Calculations on PbCd2S3 (Pmn21) with r2SCAN+rVV10 yield a volume of the conventional unit cell of 313.8 Å³ and a number of atoms in the cell of 12.
With r2SCAN+U, we obtain for monoclinic RbCr$_2$F$_6$ (C2/m) a volume of the unit cell (Z = 4) of 559.4 Å³.
Calculations on Cs2CuF4 (I4/mmm) with GGA-PBE yield a volume of the unit cell of 279.7 Å³ and a number of formula units Z of 2.
Calculations on orthorhombic Y$_4$PtGa$_3$ (Imm2) with GGA-PBEsol yield a cell volume of 363.4 Å³ and a number of formula units Z of 2.
With r2SCAN meta-GGA, we obtain for TiC8 (P6/mmm) a volume of the unit cell (9 atoms) of 80.55 Å³.
With r2SCAN+U, we obtain for orthorhombic NiPtO$_3$ (Cmmm) a cell volume V of 210.8 Å³, a number of atoms in the cell of 20 and a volume per atom of 10.54 Å³.
With r2SCAN+rVV10, we obtain for rhombohedral Sn$_4$O$_3$F$_2$ (R3) a cell volume (hexagonal axes) of 475.7 Å³ and a number of atoms in the cell of 27.
Calculations on SrCaMgSi2O7 (Cmm2) with r2SCAN meta-GGA yield a volume of the unit cell (Z = 4) of 635.5 Å³.
Calculations on tetragonal TaRhZn$_2$ (P4mm) with GGA-PBEsol yield a unit cell volume (Z = 1) of 58.23 Å³.
Calculations on hexagonal K3SmSi2O7 (P63/mcm) with r2SCAN meta-GGA yield a conventional cell volume (78 atoms) of 1254 Å³ and a volume per atom of 16.08 Å³.
Calculations on CsCuGeSe3 (Fddd) with HSE06 hybrid DFT yield a conventional cell volume of 7035 Å³, a number of formula units Z of 32 and a volume per atom of 36.64 Å³.
Calculations on Pb2AsTaO6 (Amm2) with GGA-PBEsol yield a unit cell volume (Z = 2) of 291.4 Å³.